Computed values

## BeCuGaSe3 in Cc
PET-OMat-S+D3(BJ) (machine-learned potential) results
unit cell volume (24 atoms): 477.0 Å³

## Ti2HfC3 in I4/mmm
MACE-MPA-0 (machine-learned potential) results
unit cell volume: 133.5 Å³
number of formula units Z: 2
volume per atom: 11.12 Å³

## MgCdCu3Si in P6_3mc
PBEsol results
unit cell volume: 168.0 Å³
number of formula units Z: 2

## YMn2PN in Cmcm
PBEsol results
remark: doubtful: it relaxed to a cell whose proportions differ from the given one's by over 8%
unit cell volume: 245.3 Å³
number of atoms in the cell: 20

## PtNi2Zn in I-4m2
MACE-MPA-0 (machine-learned potential) results
unit cell volume: 102.1 Å³
number of formula units Z: 2

## Li2AgSn in F-43m
PBE results
unit cell volume: 286.4 Å³
number of formula units Z: 4
volume per atom: 17.90 Å³

## LaAgAu2Ga2 in P-3m1
r2SCAN results
unit cell volume (Z = 1): 123.3 Å³

## CsScMnCl6 in P312
MACE-MPA-0 (machine-learned potential) results
unit cell volume (Z = 1): 331.5 Å³
volume per atom: 36.83 Å³

## LaNiIr3Be4 in P4/mmm
r2SCAN results
unit cell volume: 119.0 Å³
number of formula units Z: 1

## SnSi3O8 in P1
r2SCAN results
unit cell volume (12 atoms): 226.3 Å³
volume per atom: 18.85 Å³

## SnSi2O6 in C222
PBE results
unit cell volume: 298.0 Å³
number of formula units Z: 2
volume per atom: 16.56 Å³

## Ge7C in Amm2
PBE results
unit cell volume: 336.0 Å³
number of formula units Z: 2
volume per atom: 21.00 Å³

## Pt9Al2Ga in P-3m1
mBEEF results
unit cell volume: 169.9 Å³
number of formula units Z: 1
volume per atom: 14.16 Å³

## Y4Mn3Re3Ni2Si8 in I-42m
PBEsol results
unit cell volume: 627.3 Å³
number of formula units Z: 2

## K4Ge2SiTe6 in P1
PBEsol results
unit cell volume: 444.5 Å³
number of atoms in the cell: 13
volume per atom: 34.19 Å³

## ZrNb in P4/nmm
r2SCAN results
unit cell volume (Z = 2): 82.36 Å³

## GaAl3InBAs6 in Cm
PBEsol results
unit cell volume: 526.4 Å³
number of atoms in the cell: 24

## Ir2FeGa in I4/mmm
r2SCAN results
unit cell volume (Z = 2): 109.6 Å³
volume per atom: 13.70 Å³

## TiNH in F-43m
SCAN+rVV10 results
unit cell volume (Z = 4): 100.2 Å³
volume per atom: 8.348 Å³

## MgZnAlO2(BO3) in Pbam
r2SCAN results
unit cell volume (36 atoms): 325.4 Å³

## SnSi2 in I-4m2
LDA results
unit cell volume (Z = 4): 286.3 Å³

## MgCd4O5 in I-4
LDA results
unit cell volume (20 atoms): 298.1 Å³

## TiNbCo4 in R3m
PBEsol results
unit cell volume (hexagonal axes): 859.5 Å³
number of formula units Z: 12
volume per atom: 11.94 Å³

## KLuF4 in R-3m
PBEsol results
remark: doubtful
unit cell volume (hexagonal axes): 267.7 Å³
number of formula units Z: 3
volume per atom: 14.87 Å³